Q: What does r²SCAN give for a dilute Cu solute in kotulskite (PdTe) (P63/mmc) (remark: it replaces Pd; with a chemical potential of -0.49 eV for the replaced atom)?
A: The enthalpy of dissolution of the solute from its elemental form is 0.17 eV.

Q: What does r²SCAN give for Co2Pt3 (I4/mmm)?
A: The net spin moment is 1.06 Bohr magnetons per atom.

Q: What does GGA-PBEsol give for neutral Ti_{S} (3-fold site) in a sheet of TiS3 (simulation box of 32 atoms) (remark: doubtful)?
A: The ionization potential is 5.02 eV.

Q: What does r²SCAN give for TiCoAl2 (P4/mmm)?
A: The ρ_ab (phonon-limited, 300 K) is 14.43 uOhm cm, the phonon contribution to the c-axis resistivity at 300 K is 15.75 uOhm cm, the e-ph coupling constant is 0.258 and the electronic MFP λ_e (T = 300 K) is 7.557 nm.